Simulation summary

Q: What does r2SCAN with spin–orbit coupling give for p-type carriers in Sb2TeSe2 in R-3m, rhombohedral (remark: The undoped crystal's own electrons and holes change the coefficient by 10 μV/K or more up to 10¹⁹ per cm³ at 600 K and up to 10²⁰ at 900 K, and the second set's often at heavier doping and lower temperature too. Those values, of which some even have their sign reversed, hang on the gap, and on giving electrons and holes the same relaxation time. r2SCAN usually makes a gap too narrow. HSE06 gives these bands a gap of 0.50 eV)?
A: The absolute Seebeck coefficient S(T = 600 K) at doping level N = 1e+19 cm⁻³ is 416 μV/K, the absolute Seebeck coefficient S(T = 600 K) at doping level N = 1e+20 cm⁻³ is 245 μV/K and the absolute Seebeck coefficient S(T = 600 K) at doping level N = 1e+21 cm⁻³ is 83 μV/K.

Q: What does r2SCAN with spin–orbit coupling give for mobile electrons in SrY2S4 in Pnma, orthorhombic?
A: The absolute Seebeck coefficient S(T = 600 K) at doping level N = 1e+18 cm⁻³ is -527 μV/K, the absolute Seebeck coefficient S(T = 600 K) at doping level N = 1e+19 cm⁻³ is -331 μV/K, the absolute Seebeck coefficient S(T = 600 K) at doping level N = 1e+20 cm⁻³ is -150 μV/K and the absolute Seebeck coefficient S(T = 600 K) at doping level N = 1e+21 cm⁻³ is -46 μV/K.